| formula | space group | system | theory | remark | result |
|---|---|---|---|---|---|
| Ca3Sr5Ba4 | P-1 | - | r2SCAN | - | nearest-neighbour spacing d(Ca–Ca) 4.20 angstrom; Ba–Ca nearest-neighbor distance 4.22 angstrom; Ba–Sr nearest-neighbor distance 4.23 angstrom; Sr–Ca nearest-neighbor distance 4.23 angstrom; nearest-neighbour spacing d(Sr–Sr) 4.25 angstrom |
| ordered NbGe0.5Si0.5Sb | P-4m2 | - | r2SCAN | - | niobium 4d occupation number per atom 4.6; band center ε_4d − EF of occupied Nb states -2.77 eV; germanium 4s occupation number per atom 1.3; band center ε_4s − EF of occupied Ge states -9.54 eV; germanium 4p occupation number per atom 2.7; band center ε_4p − EF of occupied Ge states -4.23 eV |
| 4H-ZnS | P63mc | - | r2SCAN shifted to the HSE06 gap | - | E_onset (direct absorption, α = 1/μm) 3.44 eV; calculated optical absorption onset relative to Eg 0.03 eV; E_onset (direct absorption, α = 10/μm) 4.69 eV; direct-transition absorption coefficient α(589 nm) 0.00 per μm; ideal solar conversion efficiency of a 0.5 micron thick PV cell without phonon-assisted absorption 1.5 % |
| LiBa2Fe2N3 | C2/c | - | HSE06 | - | high-frequency relative permittivity 7.06; index of refraction (n) 2.66; birefringence 0.437; optical reflectivity at photon energies below Eg 0.205; clamped-ion polarisability 21.9 Å³ per formula unit |
| Sn2ZnBaF8 | P-1 | electrons | r2SCAN with spin–orbit coupling | - | 900 K Seebeck coefficient when doped to 1e+18 carriers per cubic centimeter -755 μV K⁻¹; 900 K Seebeck coefficient when doped to 1e+19 carriers per cubic centimeter -557 μV K⁻¹; 900 K Seebeck coefficient when doped to 1e+20 carriers per cubic centimeter -361 μV K⁻¹; 900 K Seebeck coefficient when doped to 1e+21 carriers per cubic centimeter -178 μV K⁻¹ |
| ordered Rb0.25K0.5Na0.25Br | P2/m | - | HSE06 | - | V/N 36.0 Å³ per atom |
| V3InO8 | P1 | - | r2SCAN+U | - | ρ 4.41 g/cc; energy above the convex hull of competing phases 88 meV per atom |
| FePSe | P21/c | electrons | r2SCAN with spin–orbit coupling | The undoped crystal's own electrons and holes change the coefficient by 10 μV/K or more up to 10¹⁸ per cm³ at 300 K, up to 10²⁰ at 600 K and up to 10²⁰ at 900 K, and the second set's often at heavier doping and lower temperature too. Those values, of which some even have their sign reversed, hang on the gap, and on giving electrons and holes the same relaxation time. r2SCAN usually makes a gap too narrow. HSE06 gives these bands a gap of 0.94 eV | 900 K Seebeck coefficient when doped to 1e+18 carriers per cubic centimeter -18 μV K⁻¹; 900 K Seebeck coefficient when doped to 1e+19 carriers per cubic centimeter -35 μV K⁻¹; 900 K Seebeck coefficient when doped to 1e+20 carriers per cubic centimeter -172 μV K⁻¹; 900 K Seebeck coefficient when doped to 1e+21 carriers per cubic centimeter -182 μV K⁻¹ |